Simulation summary

Bi₂NaLiSe₄ (space group #10)
functional: PBEsol
mean electron effective mass: 0.17 electron masses

CoTeCl (space group #11)
functional: r2SCAN+rVV10
remark: doubtful
mean electron effective mass: 0.67 electron masses

Sr2TaNO3 (space group Immm), at 4 GPa
functional: BEEF-vdW
remark: doubtful
mean electron effective mass: 0.27 electron masses

C₆H₁₅Cu₆NS₅ (space group #2)
functional: r2SCAN+rVV10
mean electron effective mass: 0.76 electron masses

Pb₂Sn₂S₃Se (space group #8)
functional: r²SCAN
remark: doubtful
mean electron effective mass: 0.40 electron masses

Hf2ON2 (space group P1)
functional: r²SCAN
mean electron effective mass: 0.72 electron masses

UCaTlCl₆ (space group #163)
functional: r2SCAN+U
mean electron effective mass: 3.80 electron masses

LaNa2BiS4 (space group P-1), -1% uniaxial strain along [001]
functional: PBEsol
mean electron effective mass: 0.90 electron masses

SbInF6 (space group R-3), -0.75% biaxial strain in the (0001) plane
functional: r²SCAN
remark: doubtful
mean electron effective mass: 0.61 electron masses

SnRb₂I₂Br₂ (space group #139)
functional: r2SCAN+rVV10
mean electron effective mass: 0.26 electron masses

TaKB₂O₆ (space group #31)
functional: r²SCAN
mean electron effective mass: 1.30 electron masses

CdBr₂·2H₂O (space group #12)
functional: r2SCAN+rVV10
mean electron effective mass: 0.34 electron masses

La4Cu4O4SeS3 (space group P4mm)
functional: r²SCAN
mean electron effective mass: 0.63 electron masses

InPt₂Zr₂Sb (space group #122)
functional: r²SCAN
mean electron effective mass: 0.95 electron masses

Zn₄Mg₂Se₅Te (space group #8)
functional: GLLB-SC
mean electron effective mass: 0.15 electron masses

K2TiOS2 (space group C2/c)
functional: r²SCAN
mean electron effective mass: 1.70 electron masses

Li₂NaN₉ (space group #12)
functional: vdW-DF2
mean electron effective mass: 1.44 electron masses

Ga₆InN₇ (space group #160)
functional: r²SCAN
mean electron effective mass: 0.15 electron masses

Zn₄MgSSe₄ (space group #160), -0.75% biaxial strain in the (10-10) plane
functional: r²SCAN
mean electron effective mass: 0.16 electron masses

Sr11Cd6Sb12 (space group C2/m)
functional: r2SCAN+rVV10
mean electron effective mass: 0.50 electron masses

K₃TeO₃F₃ (space group #146)
functional: r²SCAN
mean electron effective mass: 0.81 electron masses

ThAg₂Rb₂Se₄ (space group #12)
functional: r2SCAN+rVV10
mean electron effective mass: 0.74 electron masses

VSnSrF₆ (space group #163)
functional: r2SCAN+U
mean electron effective mass: 1.00 electron masses

VPaAlO₆ (space group #149)
functional: r²SCAN
mean electron effective mass: 12.00 electron masses

HHgOF (space group #31)
functional: HSE06
mean electron effective mass: 0.33 electron masses

BiPbTlS₃ (space group #11)
functional: r2SCAN+rVV10
mean electron effective mass: 0.22 electron masses

Ca(BF4)2 (space group C2/c)
functional: r²SCAN
mean electron effective mass: 0.71 electron masses

MnLiRb₂Br₅ (space group #36)
functional: r2SCAN+U+rVV10
mean electron effective mass: 0.73 electron masses

B₃N₂P (space group #44)
functional: BLYP
mean electron effective mass: 0.37 electron masses

IrCoSr₂O₆ (space group #2)
functional: r2SCAN+U
mean electron effective mass: 3.20 electron masses

Li4MnSn2Se7 (space group Cc)
functional: r2SCAN+rVV10
mean electron effective mass: 0.72 electron masses

Pt₂Cs₃FrH₄ (space group #38)
functional: PBEsol
mean electron effective mass: 0.58 electron masses